Calculated properties

* CrMnNb2 in Fm-3m, +2% uniaxial strain along [001]: HISS softest optical mode frequency at q = 0 (negative if unstable) 225.9 cm^-1
* CoSiSr in P4/nmm: GGA-PBEsol softest optical mode frequency at q = 0 (negative if unstable) 95.33 cm^-1, ρ_ab (phonon-limited, 300 K) 21.64 μΩ-cm, phonon-limited resistivity along the c axis at 300 K 15.47 μΩ-cm, EPC constant λ 0.192, electronic mean free path ℓ at 300 K 10.94 nm
* 2H-CuO2Sc in P63/mmc: r²SCAN softest optical mode frequency at q = 0 (negative if unstable) 52.25 cm^-1, mean electronic dielectric constant ε_∞ 5.501, long-wavelength index of refraction (isotropic average) 2.345, linear birefringence (e-ray index minus o-ray index) -0.188
* CdSbP in P3m1: optB88-vdW softest optical mode frequency at q = 0 (negative if unstable) 83.59 cm^-1
* Bi2O6Ra in P-31m: PET-MAD-S 1.6 (machine-learned potential) softest optical mode frequency at q = 0 (negative if unstable) 83.43 cm^-1
* LuScAl4S8 in C2/m: HSE06 softest optical mode frequency at q = 0 (negative if unstable) 88.32 cm^-1
* RbLi2SbBr6 in R-3, -1.6% biaxial strain in the (0001) plane: r²SCAN softest optical mode frequency at q = 0 (negative if unstable) 39.86 cm^-1
* Bi2OSe2 in C2/m, on the lattice of Bi2OS2: r²SCAN+D3(BJ) softest optical mode frequency at q = 0 (negative if unstable) 40.12 cm^-1
* As2B3InSb2 in Amm2: MACE-MPA-0 (machine-learned potential) softest optical mode frequency at q = 0 (negative if unstable) 46.43 cm^-1
* ordered Zr0.5Ti0.5Ta2Mo3 in C2/m, at 2.5 GPa: r²SCAN softest optical mode frequency at q = 0 (negative if unstable) 107.4 cm^-1
* BeMgSe4Zn2 in P3m1: SevenNet-0 (machine-learned potential) softest optical mode frequency at q = 0 (negative if unstable) 45.18 cm^-1
* TaCuSn in P63/mmc: HISS softest optical mode frequency at q = 0 (negative if unstable) 70.21 cm^-1
* BeMg2Zn2Te5 in R3m, -2.4% uniaxial strain along [1-100]: GGA-PBEsol softest optical mode frequency at q = 0 (negative if unstable) 22.92 cm^-1, mean electronic dielectric constant ε_∞ 7.302, long-wavelength index of refraction (isotropic average) 2.702
* Rb3AsSe4 in I-43m: GGA-PBEsol softest optical mode frequency at q = 0 (negative if unstable) 42.67 cm^-1, linear birefringence (e-ray index minus o-ray index) 0.000
* Ag2CuF6Ga in C2/m: GGA-PBEsol softest optical mode frequency at q = 0 (negative if unstable) 38.77 cm^-1
* Al4AsNP2 in Pmm2: GFN1-xTB (tight binding) softest optical mode frequency at q = 0 (negative if unstable) 67.43 cm^-1